Q: What does r2SCAN+rVV10 give for CmPoCl (Pnma, No. 62)?
A: The valence-band separation E_v1 − E_v2 within the VBM spin channel is 0.11 eV.

Q: What does r2SCAN+U give for CaFe2(SeO3)4 (P1)?
A: The valence-band separation E_v1 − E_v2 within the VBM spin channel is 0.15 eV.

Task: estimate the r2SCAN+rVV10 result for Cu2TcI6 (R-3, No. 148).
Answer: valence-band separation E_v1 − E_v2 within the VBM spin channel 0.00 eV

Q: What does r²SCAN give for CaMnOS (P63mc, No. 186)?
A: The valence-band separation E_v1 − E_v2 within the VBM spin channel is 0.00 eV.

Task: estimate the r2SCAN+U result for CrGeNbO6 (P42nm, No. 102).
Answer: valence-band separation E_v1 − E_v2 within the VBM spin channel 0.41 eV

Q: What does r2SCAN+U give for Ba3FeRhO6 (R-3c, No. 167)?
A: The valence-band separation E_v1 − E_v2 within the VBM spin channel is 0.00 eV.

Task: estimate the r2SCAN+U result for Mn3Cr2O8 (C2/m, No. 12).
Answer: valence-band separation E_v1 − E_v2 within the VBM spin channel 0.06 eV

Task: estimate the r²SCAN result for Li6CuB4O10 (P-1).
Answer: valence-band separation E_v1 − E_v2 within the VBM spin channel 0.00 eV and energy offset to the valence-band maximum of the other spin channel 0.70 eV